First-principles data

Task: estimate the hybrid DFT (HSE06) result for RbHo(SO4)2 in P-3 (remark: 4f levels left out).
Answer: calculated min. direct gap 7.64 eV